* triclinic technetium zinc gallium silicide Tc5ZnGa3Si6 in P1, #1: DFT-r2SCAN ε(0) 52.1
* rock-salt SrSe in Fm-3m, #225: DFT-PBE ε(0) 11.9; vs measured: static permittivity 8.5
* monoclinic BiAsO3 in P21/c, #14: HSE06+D3 ε(0) 47.9
* orthorhombic lithium strontium copper phosphide LiSr2CuP2 in Pmmn, #59: DFT-r2SCAN ε(0) 17.3
* HgAs2O6 in P-31m, +0.75% biaxial strain in the (0001) plane: DFT-PBEsol ε(0) 13.8
* monoclinic CsTaB2O6 in Cm, #8: DFT-r2SCAN ε(0) 20.0
* rhombohedral potassium platinum sulfide KPt2S3 in R-3m, #166: r²SCAN+rVV10 ε(0) 10.2
* tetragonal Sc2GaSe2F5 in I-4m2, #119: DFT-r2SCAN ε(0) 11.0
* tetragonal SiS2 in I-42d, +1.6% biaxial strain in the (001) plane, other dimensions held: DFT-PBE ε(0) 7.3
* rhombohedral KNbO3, under 4 GPa: DFT-PBEsol ε(0) 67.1; vs measured: KNbO3 (perovskite, Amm2) at ambient pressure: static permittivity 700 (298 K)
* tetragonal LiBPbO4 in I-4, #82, in the LiBGeO4 lattice: DFT-PBEsol ε(0) 11.6
* PbFCl-type ZrOS, (001)-plane biaxial strain: -1%: DFT-PBE (remark: doubtful) ε(0) 22.3
* monoclinic strontium tungsten oxide Sr7W4O19 in C2/c, #15: DFT-r2SCAN ε(0) 30.4
* 2H-CuGaO2 in P63/mmc: PBEsol+D4 ε(0) 10.4
* orthorhombic Li2TeO3 in Cmc21, #36: r²SCAN+rVV10 ε(0) 6.7
* Sr3As11P3 in P1: r²SCAN+rVV10 ε(0) 14.5